Computed values

Sc2Rh4ZnAl (P4/mmm, No. 123) | r²SCAN | elastic constant (C11): 279 GPa | elastic constant (C12): 120 GPa | elastic constant (C13): 123 GPa | elastic constant (C33): 274 GPa | elastic constant (C44): 80.6 GPa | elastic constant (C66): 78.4 GPa
C10H4F2 (P21/c) | r²SCAN+rVV10 | elastic constant (C46): 1.6 GPa
YRuSn (P4/nmm, No. 129) | r²SCAN | elastic constant (C11): 169 GPa | elastic constant (C12): 68.9 GPa | elastic constant (C13): 45.2 GPa | elastic constant (C33): 150 GPa | elastic constant (C44): 21.4 GPa | elastic constant (C66): 85.1 GPa
Ca2AgAu3Sn4 (P-4m2, No. 115) | r²SCAN | elastic constant (C11): 79.2 GPa | elastic constant (C12): 55.5 GPa | elastic constant (C13): 66.5 GPa | elastic constant (C33): 112 GPa | elastic constant (C44): 8.4 GPa | elastic constant (C66): 16.7 GPa
Mg2AlSi2 (P4/mbm, No. 127) | r²SCAN | elastic constant (C11): 131 GPa | elastic constant (C12): 83.6 GPa | elastic constant (C13): 37.3 GPa | elastic constant (C33): 109 GPa | elastic constant (C44): 13.9 GPa | elastic constant (C66): 70.8 GPa
Ag2BiGaS4 (Pmn21, No. 31) | r²SCAN | elastic constant (C44): 6.4 GPa | elastic constant (C55): 14.1 GPa | elastic constant (C66): 13.3 GPa
Na7Co2O6 (Cc, No. 9) | r²SCAN+U | elastic constant (C46): -3.5 GPa
YInSe3 (R3m, No. 160) | r²SCAN+rVV10 | elastic constant (C11): 77.3 GPa | elastic constant (C12): 29.6 GPa | elastic constant (C13): 20.9 GPa | elastic constant (C33): 44.2 GPa | elastic constant (C44): 10.3 GPa | elastic constant (C14): 0.9 GPa
La3Fe2Cu2Si4 (Immm) | r²SCAN | elastic constant (C44): 54.7 GPa | elastic constant (C55): 50.1 GPa | elastic constant (C66): 62.1 GPa
Ti5MoC6 (C2/m, No. 12) | r²SCAN | elastic constant (C46): 14.7 GPa
Zr2B (C2/m, No. 12) | r²SCAN | elastic constant (C46): -6.1 GPa
InAsSe3 (C2/m) | r²SCAN+rVV10 | elastic constant (C46): 6.2 GPa
LaAgPF (P4/nmm, No. 129) | r²SCAN | elastic constant (C11): 186 GPa | elastic constant (C12): 61.3 GPa | elastic constant (C13): 70.5 GPa | elastic constant (C33): 129 GPa | elastic constant (C44): 54.4 GPa | elastic constant (C66): 52.5 GPa
La3Pd2Ge4 (C2/m, No. 12) | r²SCAN | elastic constant (C44): 38.9 GPa | elastic constant (C55): 49.3 GPa | elastic constant (C66): 40.8 GPa | elastic constant (C15): -13.9 GPa | elastic constant (C25): -14.5 GPa | elastic constant (C35): -18.6 GPa
CaZn2(O2)(PO4)2 (C2/c, No. 15) | r²SCAN | elastic constant (C11): 85.8 GPa | elastic constant (C12): 50.6 GPa | elastic constant (C13): 34.3 GPa | elastic constant (C22): 68.4 GPa | elastic constant (C23): 33.4 GPa | elastic constant (C33): 87.7 GPa
MoRh5 (Cmmm, No. 65) | r²SCAN | elastic constant (C44): 189 GPa | elastic constant (C55): 207 GPa | elastic constant (C66): 185 GPa
Ti3CoIr2Ga2Al (Amm2, No. 38) | r²SCAN | elastic constant (C11): 290 GPa | elastic constant (C12): 108 GPa | elastic constant (C13): 113 GPa | elastic constant (C22): 323 GPa | elastic constant (C23): 158 GPa | elastic constant (C33): 328 GPa
La2Ir9B6 (P6/mmm, No. 191) | r²SCAN | elastic constant (C11): 407 GPa | elastic constant (C12): 157 GPa | elastic constant (C13): 146 GPa | elastic constant (C33): 513 GPa | elastic constant (C44): 126 GPa
Tm2OsB6 (Pbam, No. 55) | r²SCAN | elastic constant (C44): 205 GPa | elastic constant (C55): 210 GPa | elastic constant (C66): 232 GPa
SrSc2MgAu4 (R-3m, No. 166) | r²SCAN | elastic constant (C11): 117 GPa | elastic constant (C12): 41.3 GPa | elastic constant (C13): 45.7 GPa | elastic constant (C33): 60.9 GPa | elastic constant (C44): 24.1 GPa | elastic constant (C14): -8.0 GPa
C18H18N8Pd (P-1, No. 2) | r²SCAN+rVV10 | elastic constant (C11): 15.9 GPa | elastic constant (C12): 14.4 GPa | elastic constant (C13): 8.4 GPa | elastic constant (C22): 19.7 GPa | elastic constant (C23): 7.1 GPa | elastic constant (C33): 39.5 GPa
ThSnI6 (P-31c, No. 163) | r²SCAN+rVV10 | elastic constant (C11): 29.2 GPa | elastic constant (C12): 12.9 GPa | elastic constant (C13): 14.3 GPa | elastic constant (C33): 29.2 GPa | elastic constant (C44): 11.8 GPa | elastic constant (C15): 1.8 GPa
Ca2B2O5 (P21/c) | r²SCAN | elastic constant (C11): 119 GPa | elastic constant (C12): 54.0 GPa | elastic constant (C13): 64.2 GPa | elastic constant (C22): 196 GPa | elastic constant (C23): 63.6 GPa | elastic constant (C33): 162 GPa
C2H8Cl2CoN4S2 (Cc, No. 9) | r²SCAN+rVV10 | elastic constant (C44): 5.8 GPa | elastic constant (C55): 8.9 GPa | elastic constant (C66): 7.9 GPa | elastic constant (C15): 3.7 GPa | elastic constant (C25): -0.8 GPa | elastic constant (C35): 3.7 GPa